DFT results

Li4 Sb2 Sn1 in R$\bar{3}$m
functional: r2SCAN
antimony 5p band centre (filled states only, valence band top at zero): -1.97 eV

Ba6 S14 Zn6 Zr1 in I4/mcm
functional: r2SCAN+rVV10
sulfur 3p band centre (filled states only, valence band top at zero): -1.97 eV

Pd1 S4 Sb2 in P2$_1$/c
functional: r2SCAN+rVV10
sulfur 3p band centre (filled states only, valence band top at zero): -3.43 eV

La1 Rb1 Te4 in P4/nbm
functional: r2SCAN+rVV10
tellurium 5s band centre (filled states only, valence band top at zero): -11.01 eV
Te 5p electron count per atom (filled states): 4.4
tellurium 5p band centre (filled states only, valence band top at zero): -2.54 eV

Cs2Ni2PaS4 in C2/m
functional: r2SCAN
protactinium 5f band centre (filled states only, valence band top at zero): -1.76 eV
S 3p electron count per atom (filled states): 4.7
sulfur 3p band centre (filled states only, valence band top at zero): -4.08 eV

Br6 Sn2 V1 in P2$_1$/c
functional: r2SCAN+U+rVV10
bromine 4p band centre (filled states only, valence band top at zero): -2.97 eV

ordered EuI$_{0.5}$Br$_{1.5}$ in P6$_3$mc
functional: r2SCAN+rVV10
bromine 4p band centre (filled states only, valence band top at zero): -4.66 eV

La1 Rb1 S3 Zn1 in Cmcm
functional: r2SCAN+rVV10
zinc 3d band centre (filled states only, valence band top at zero): -5.86 eV
S 3p electron count per atom (filled states): 5.0
sulfur 3p band centre (filled states only, valence band top at zero): -1.31 eV

Cl1 Mg1 S2 Sb1 in C2/m
functional: r2SCAN+rVV10
chlorine 3p band centre (filled states only, valence band top at zero): -2.42 eV

ordered Mg$_{0.5}$Cd$_{0.5}$Ga$_2$S$_4$ in P$\bar{4}$
functional: r2SCAN
sulfur 3p band centre (filled states only, valence band top at zero): -1.94 eV

Ba2CeBe2As4 in C2/m
functional: r2SCAN+rVV10
arsenic 4s band centre (filled states only, valence band top at zero): -9.93 eV
As 4p electron count per atom (filled states): 4.0
arsenic 4p band centre (filled states only, valence band top at zero): -1.93 eV

Li2 Se4 Tl1 V1 in I$\bar{4}$2m
functional: r2SCAN+rVV10
selenium 4p band centre (filled states only, valence band top at zero): -2.17 eV